First-principles data

According to r²SCAN, AlGa₂Mn₅ (space group I4/mmm) has a convex hull distance ΔE_hull of 29 meV atom⁻¹, a cohesive energy per atom of 3.38 eV/atom, a density of states at the Fermi energy of 0.49 per eV per atom, an unrenormalized Sommerfeld coefficient γ0 of 9.20 mJ/(mol K²) and a crystal density of 6.52 g/cm^3.

According to r²SCAN, In₂Pd₈La (space group C2/m) has a convex hull distance ΔE_hull of 77 meV atom⁻¹, a cohesive energy per atom of 4.33 eV/atom, a density of states at the Fermi energy of 0.39 per eV per atom, an unrenormalized Sommerfeld coefficient γ0 of 10.0 mJ/(mol K²) and a crystal density of 10.7 g/cm^3.

According to r²SCAN, Ru₃MoSc₂ (space group Cmmm) has a convex hull distance ΔE_hull of 22 meV atom⁻¹, a cohesive energy per atom of 5.86 eV/atom, a density of states at the Fermi energy of 0.37 per eV per atom, an unrenormalized Sommerfeld coefficient γ0 of 5.22 mJ/(mol K²) and a crystal density of 8.60 g/cm^3.

At the r²SCAN level, LaCuZn2Al (space group Imm2) shows a convex hull distance ΔE_hull of 41 meV atom⁻¹, a cohesive energy per atom of 3.24 eV/atom, a density of states at the Fermi energy of 0.63 per eV per atom, an unrenormalized Sommerfeld coefficient γ0 of 7.35 mJ/(mol K²) and a crystal density of 6.28 g/cm^3.